Computed values

At the DFT (r2SCAN) level, Zn2ScGa3O8 in R-3m shows a volume of the unit cell (hexagonal axes) of 449.7 Å³, a number of formula units Z of 3 and a volume per atom of 10.71 Å³.
According to rSCAN, zinc-blende cadmium sulfide has a volume of the unit cell (Z = 4) of 201.6 Å³.
At the DFT-PBEsol level, Ga6AlSb3As4 in Imm2 shows a volume of the unit cell (28 atoms) of 704.9 Å³.
At the WC level, Sb in Pm-3m shows a volume of the unit cell of 29.02 Å³ and a number of atoms in the cell of 1.
At the MACE-MPA-0 (machine-learned potential) level, hexagonal Hf3NbN4 in P-6m2, hexagonal shows a volume of the unit cell of 91.07 Å³ and a number of formula units Z of 1.
According to r2SCAN+D3, orthorhombic calcium hydroxide (Ca(OH)2) in Pca21, orthorhombic has a volume of the unit cell of 186.6 Å³ and a number of formula units Z of 4.
According to DFT (r2SCAN), hexagonal ZrPtGa in P-62m, hexagonal has a volume of the unit cell (Z = 3) of 158.5 Å³.
According to r2SCAN+rVV10, orthorhombic K2ZrSe3 in Cmcm, orthorhombic has a volume of the unit cell (Z = 4) of 763.0 Å³.